Crystal	Symmetry	Theory	Net moment per formula unit [μB]
Ti4CrMnInAl	R3m	r2SCAN	0.82
Hf3Ni3SbAs3	R3c	r2SCAN	0.00